crystal  symmetry  theory  remark  total spin moment [μB/formula unit]
tetragonal Cr1 Pt6 Tl1  P4/mmm  revTPSS  another spin order may be lower  2.47
cubic Mn3 Si1  Fm-3m  r2SCAN+rVV10  doubtful: the cells may be in different spin or electronic states, so their differences needn't come from the stated change  3.00
tetragonal Ca1 O8 Th1 V2  I-4m2  DFT (r2SCAN)  -  0.00
Cu2Sb-type MnAlGe  P4/nmm  DFT (PBE)  -  1.95
monoclinic Cd1 Ho1 Mn1 O6 Sc1  P21/c  r2SCAN+U  4f moments left out  0.00
monoclinic Nb2 Se8 Ti1 V1  C2/m  HSEsol  another spin order may be lower  2.49
rhombohedral O2 S1 Si1  R-3m  DFT (r2SCAN)  -  0.00
orthorhombic Al1 Fe4 Mn2 Sn5  Immm  DFT (PBEsol)  another spin order may be lower  10.95
cubic Gd3 Mg1 O1  Pm-3m  r2SCAN+rVV10  -  0.00
hexagonal Ir1 Si1 V1  P-62m  vdW-DF-C09  another spin order may be lower  1.25
Ho2PtCu3Si4  P-4m2  DFT (r2SCAN)  4f moments left out  0.00
Pb5Al3F19 phase V  -  DFT (r2SCAN)  -  0.00
matlockite-type TbOCl  -  DFT (PBE)  4f moments left out  0.00
LiNiAlO3  P3112  r2SCAN+U  -  0.00
tetragonal Ag1 C2 K1  P4/mmm  DFT (r2SCAN)  -  0.00
tetragonal Co4 Pd1 Pt5  P4/mmm  DFT (r2SCAN)  -  10.43